Computed values

We ran r²SCAN+rVV10 on AuInSe₂ (I4̄2m, No. 121) and found that its total magnetic moment per atom is 0.00 μB per atom.

We ran r2SCAN meta-GGA on Heusler TmAg₂In and found that its density ρ is 10.18 g/cm^3, its decomposition energy ΔE_d (compound minus competing phases) is -28 meV atom⁻¹ and its electronic DOS g(E_F) is 0.33 per eV per atom.

When BaHgO₂ (P6₃/mmc, No. 194) is calculated with HSE06 hybrid DFT, the total magnetic moment per atom is 0.00 μB per atom.

When LaFeTeO₆ (P3̄1c, No. 163) is calculated with HSE06 hybrid DFT, the total magnetic moment per atom is 0.00 μB per atom.

We ran r2SCAN meta-GGA on NaCo₃O₆ (C2/m, No. 12) and found that its maximum local magnetic moment is 0.90 μ_B, its magnetic polarization J is 0.00 T and its energy by which FM order is favored over the best competing order is -15 meV per magnetic atom.

We ran r2SCAN meta-GGA on Hg₃Ta₂(SO₄)F₁₀ (Fdd2, No. 43) and found that its high-frequency dielectric constant ε_∞ is 3.27.

When NbMoTe₄ (Cm, No. 8) is calculated with PBEsol with the coupling to phonons, the Sommerfeld constant γ is 14.70 mJ/(mol K²).

When potassium sodium niobate (R3m, No. 160) is calculated with r2SCAN meta-GGA, the total magnetic moment per atom is 0.00 μB per atom.